First-principles data

Compound  Symmetry  System  Theory  Result  measured
ferroelectric lithium metatantalate  -  -  r2SCAN  lowest zone-center optical phonon frequency (negative if imaginary) 144.8 cm^-1; average ε_∞ 4.628; mean long-wavelength refractive index 2.151; n_e − n_o 0.009  electronic permittivity 4.497 (single crystal, in the basal plane, 300 K, polarized infrared reflectivity), refractive index 2.18 (single crystal, at 633 nm, listed as n0), size of the birefringence 0.002 (stoichiometric, negative sign)
monoclinic tetrabromomethane  -  at p = 6 GPa  PET-OMAD-S+D3(BJ) (machine-learned potential)  lowest zone-center optical phonon frequency (negative if imaginary) 18.91 cm^-1  -
Al3GaN4  P-4m2  -  PBEsol  lowest zone-center optical phonon frequency (negative if imaginary) 181.5 cm^-1; isotropic average of the lattice thermal conductivity tensor at 300 K 114.6 W/m·K; lattice contribution to the thermal conductivity normal to the c axis at 300 K 137.3 W/m·K; κ_ph ∥ c at 300 K 68.99 W/m·K; κ_l,avg (300 K, no isotope scattering) 118.7 W/m·K  -
PbSn2Si  P3m1  at p = 4.5 GPa  PET-MAD-S 1.6 (machine-learned potential)  lowest zone-center optical phonon frequency (negative if imaginary) 14.23 cm^-1  -
Re2Lu2C3  C2/m  -  SevenNet-l3i5 (machine-learned potential)  lowest zone-center optical phonon frequency (negative if imaginary) 99.42 cm^-1  -
Be2KBO3F2  R32  -2.25% (10-10) biaxial strain, out-of-plane dimension fixed  PBEsol  lowest zone-center optical phonon frequency (negative if imaginary) 65.21 cm^-1; average ε_∞ 2.255; mean long-wavelength refractive index 1.502  unstrained Be2KBO3F2 (R32): refractive index 1.41 (at 400 nm, along c)
CoLi3O4  Cmmm  keeping the Li3IrO4 lattice  SevenNet-l3i5 (machine-learned potential)  lowest zone-center optical phonon frequency (negative if imaginary) -100.1 cm^-1  -
LaPtIn3  I4mm  -2% biaxial strain in the (001) plane  r2SCAN  lowest zone-center optical phonon frequency (negative if imaginary) 38.69 cm^-1  -